First-principles data

ordered Ga0.75Al0.25N (No. 6) by Boltzmann equation in r²SCAN → wave-like tunneling fraction of the lattice thermal conductivity at 300 K from the Boltzmann transport equation with r2SCAN 0.05 %, highest-to-lowest directional ratio of lattice thermal conductivity κl at 300 K obtained by solving the BTE with r2SCAN force constants 1.30, lattice contribution to the thermal conductivity along the least conducting axis at 300 K, calculated by solving the BTE with the r²SCAN functional 126.41 W/(m K), ⟨Γ/ω⟩ (phonon BTE, r2SCAN, 300 K) 0.30 %, r2SCAN direction-averaged lattice thermal conductivity κL at 300 K 141.2 W/(m K)
Yb3Ni7B2 (No. 194) by r2SCAN → Yb spin moment magnitude (with SOC) 0.19 μB